Calculated properties

Compound, Space group, Theory, Remark, Result
Ba2MgZn3Ga4, P-4m2, r²SCAN, "metallic, and in good metals electrons carry most of the heat", K/μ 1.50; longitudinal sound velocity 4.07 km/s; speed of sound (transverse waves) 2.42 km/s; average sound speed v_avg 2.68 km/s; characteristic Debye temperature Θ 281 K; theoretical minimum κ_L 0.62 W/(m·K)
TlBS3, #14, HSE06, -, computed band gap 2.58 eV